Within PET-OMat-S+D3(BJ) (machine-learned potential), MoWN4 (Pmm2) is found to have a mixing enthalpy with respect to P-6m2 MoN2 and P-6m2 WN2 of -0.262 meV/atom.